[r²SCAN+rVV10] monoclinic Hg3Se2S (space group Cc, No. 9): elastic constant (C44) = 11.0 GPa, elastic constant (C55) = 10.9 GPa, elastic constant (C66) = 15.6 GPa, elastic constant (C15) = 6.4 GPa, elastic constant (C25) = -6.2 GPa, elastic constant (C35) = -0.1 GPa
[r²SCAN+rVV10] monoclinic RbFeSe2 (space group C2/c, No. 15): elastic constant (C44) = 3.4 GPa, elastic constant (C55) = 16.4 GPa, elastic constant (C66) = 10.8 GPa, elastic constant (C15) = -8.2 GPa, elastic constant (C25) = -1.1 GPa, elastic constant (C35) = -2.9 GPa
[DFT (r2SCAN)] orthorhombic Hf3Zr2Al (space group Cmmm, No. 65): elastic constant (C44) = 56.3 GPa, elastic constant (C55) = 78.7 GPa, elastic constant (C66) = 57.4 GPa
[DFT (r2SCAN)] trigonal BiPtSbO6 (space group P-31c, No. 163): elastic constant (C11) = 279 GPa, elastic constant (C12) = 141 GPa, elastic constant (C13) = 113 GPa, elastic constant (C33) = 165 GPa, elastic constant (C44) = 74.7 GPa, elastic constant (C15) = 13.7 GPa